First-principles data

- Mg₂AgGaAl [P2₁/m]: r²SCAN bare Drude plasma energy 5.38 eV, minimum unscreened plasma energy over polarizations 4.45 eV, lowest plasmon excitation energy 12.05 eV, solar-weighted absorptance of an optically thick sample 30 %, visible light transmittance of a 10 nm film 9 %, hyperbolic window width 0.00 eV
- NiRhIr4 [P4/mmm]: r²SCAN bare Drude plasma energy 8.05 eV, minimum unscreened plasma energy over polarizations 7.43 eV, −Re(ε)/Im(ε) at a wavelength of 633 nm 0.73, solar-weighted absorptance of an optically thick sample 20 %, visible light transmittance of a 10 nm film 10 %, hyperbolic window width 0.00 eV
- Mg₂Pd₄Au₃ [C2/m]: r²SCAN bare Drude plasma energy 5.34 eV, minimum unscreened plasma energy over polarizations 4.63 eV, −Re(ε)/Im(ε) at a wavelength of 633 nm 0.43, solar-weighted absorptance of an optically thick sample 36 %, visible light transmittance of a 10 nm film 29 %, hyperbolic window width 0.00 eV
- Nb₇S₈ [P3m1]: r²SCAN bare Drude plasma energy 1.69 eV, minimum unscreened plasma energy over polarizations 1.50 eV, solar-weighted absorptance of an optically thick sample 49 %, visible light transmittance of a 10 nm film 25 %, mean ε2 over 800–2500 nm (interband only, no Drude term) 33
- Ti₂Pt₄Cu₃ [C2/m]: r²SCAN bare Drude plasma energy 3.58 eV, minimum unscreened plasma energy over polarizations 2.87 eV, solar-weighted absorptance of an optically thick sample 42 %, visible light transmittance of a 10 nm film 17 %, hyperbolic window width 0.00 eV, mean ε2 over 800–2500 nm (interband only, no Drude term) 33
- Sc3RuAl3Si2 [P-62m]: r²SCAN bare Drude plasma energy 2.19 eV, minimum unscreened plasma energy over polarizations 1.98 eV, lowest plasmon excitation energy 16.79 eV, solar-weighted absorptance of an optically thick sample 49 %, visible light transmittance of a 10 nm film 24 %, hyperbolic window width 0.00 eV
- MoFe2Pt [I-4m2]: r²SCAN bare Drude plasma energy 3.77 eV, minimum unscreened plasma energy over polarizations 3.18 eV, lowest plasmon excitation energy 12.48 eV, solar-weighted absorptance of an optically thick sample 39 %, visible light transmittance of a 10 nm film 13 %, hyperbolic window width 0.00 eV
- Ba₂Pt₂In₃Sn [Cm]: r²SCAN bare Drude plasma energy 3.63 eV, minimum unscreened plasma energy over polarizations 3.11 eV, lowest plasmon excitation energy 11.10 eV, −Re(ε)/Im(ε) at a wavelength of 633 nm 0.12, solar-weighted absorptance of an optically thick sample 45 %, visible light transmittance of a 10 nm film 33 %
- Ti₂CoNi [P4/mmm]: r²SCAN bare Drude plasma energy 4.24 eV, minimum unscreened plasma energy over polarizations 2.46 eV, lowest plasmon excitation energy 8.29 eV, solar-weighted absorptance of an optically thick sample 45 %, visible light transmittance of a 10 nm film 28 %, hyperbolic window width 0.00 eV
- ScRuGe [P-62m]: r²SCAN bare Drude plasma energy 2.86 eV, minimum unscreened plasma energy over polarizations 0.66 eV, lowest plasmon excitation energy 19.19 eV, solar-weighted absorptance of an optically thick sample 46 %, visible light transmittance of a 10 nm film 26 %, hyperbolic window width 0.26 eV
- Zr₃Cu₄Si₆ [I4/mmm]: r²SCAN bare Drude plasma energy 3.55 eV, minimum unscreened plasma energy over polarizations 2.30 eV, lowest plasmon excitation energy 18.54 eV, solar-weighted absorptance of an optically thick sample 43 %, visible light transmittance of a 10 nm film 22 %, hyperbolic window width 0.00 eV
- Ti₄MnAl₃ [P4/mmm]: r²SCAN bare Drude plasma energy 2.80 eV, minimum unscreened plasma energy over polarizations 1.81 eV, lowest plasmon excitation energy 16.47 eV, solar-weighted absorptance of an optically thick sample 44 %, visible light transmittance of a 10 nm film 20 %, hyperbolic window width 0.00 eV
- HfTiNb₂ [F-43m]: r²SCAN bare Drude plasma energy 5.79 eV, lowest plasmon excitation energy 9.95 eV, −Re(ε)/Im(ε) at a wavelength of 633 nm 0.32, solar-weighted absorptance of an optically thick sample 37 %, visible light transmittance of a 10 nm film 34 %, mean ε2 over 800–2500 nm (interband only, no Drude term) 38
- Y₂PtAl₆ [P-3m1]: r²SCAN bare Drude plasma energy 4.05 eV, minimum unscreened plasma energy over polarizations 3.95 eV, lowest plasmon excitation energy 15.58 eV, −Re(ε)/Im(ε) at a wavelength of 633 nm 0.06, solar-weighted absorptance of an optically thick sample 39 %, visible light transmittance of a 10 nm film 20 %
- CaZr₄Zn₅ [P4/mmm]: r²SCAN bare Drude plasma energy 2.28 eV, minimum unscreened plasma energy over polarizations 1.10 eV, lowest plasmon excitation energy 14.40 eV, solar-weighted absorptance of an optically thick sample 45 %, visible light transmittance of a 10 nm film 20 %, hyperbolic window width 0.00 eV
- YScPdCu [F-43m]: r²SCAN bare Drude plasma energy 5.56 eV, lowest plasmon excitation energy 11.91 eV, −Re(ε)/Im(ε) at a wavelength of 633 nm 0.62, solar-weighted absorptance of an optically thick sample 39 %, visible light transmittance of a 10 nm film 51 %, mean ε2 over 800–2500 nm (interband only, no Drude term) 14
- Sr₂MgPd₄Al₃ [P-4m2]: r²SCAN bare Drude plasma energy 4.93 eV, minimum unscreened plasma energy over polarizations 4.08 eV, lowest plasmon excitation energy 11.46 eV, −Re(ε)/Im(ε) at a wavelength of 633 nm 1.2, solar-weighted absorptance of an optically thick sample 27 %, visible light transmittance of a 10 nm film 41 %
- SrNiZn₂Ga [Imm2]: r²SCAN bare Drude plasma energy 5.17 eV, minimum unscreened plasma energy over polarizations 4.41 eV, lowest plasmon excitation energy 11.99 eV, −Re(ε)/Im(ε) at a wavelength of 633 nm 0.43, solar-weighted absorptance of an optically thick sample 35 %, visible light transmittance of a 10 nm film 32 %
- Ca3ZnIn2 [Cmmm]: r²SCAN bare Drude plasma energy 6.00 eV, minimum unscreened plasma energy over polarizations 5.90 eV, lowest plasmon excitation energy 11.43 eV, −Re(ε)/Im(ε) at a wavelength of 633 nm 0.51, solar-weighted absorptance of an optically thick sample 33 %, visible light transmittance of a 10 nm film 35 %
- Hf₄ZnGaC₂ [P-6m2]: r²SCAN bare Drude plasma energy 4.24 eV, minimum unscreened plasma energy over polarizations 1.89 eV, lowest plasmon excitation energy 16.38 eV, −Re(ε)/Im(ε) at a wavelength of 633 nm 0.07, solar-weighted absorptance of an optically thick sample 47 %, visible light transmittance of a 10 nm film 39 %
- Pd2SnSb [Pmma]: r²SCAN bare Drude plasma energy 6.25 eV, minimum unscreened plasma energy over polarizations 5.98 eV, lowest plasmon excitation energy 14.62 eV, −Re(ε)/Im(ε) at a wavelength of 633 nm 0.78, solar-weighted absorptance of an optically thick sample 30 %, visible light transmittance of a 10 nm film 29 %
- MgZr₂Rh₂ [Immm]: r²SCAN bare Drude plasma energy 4.24 eV, minimum unscreened plasma energy over polarizations 3.67 eV, lowest plasmon excitation energy 11.88 eV, solar-weighted absorptance of an optically thick sample 45 %, visible light transmittance of a 10 nm film 27 %, hyperbolic window width 0.00 eV
- Pd₄AuGa [Cmmm]: r²SCAN bare Drude plasma energy 5.05 eV, minimum unscreened plasma energy over polarizations 3.82 eV, −Re(ε)/Im(ε) at a wavelength of 633 nm 0.61, solar-weighted absorptance of an optically thick sample 34 %, visible light transmittance of a 10 nm film 30 %, hyperbolic window width 0.00 eV
- Sr₂RhPtZn [Imm2]: r²SCAN bare Drude plasma energy 4.16 eV, minimum unscreened plasma energy over polarizations 3.24 eV, lowest plasmon excitation energy 9.60 eV, −Re(ε)/Im(ε) at a wavelength of 633 nm 0.05, solar-weighted absorptance of an optically thick sample 48 %, visible light transmittance of a 10 nm film 37 %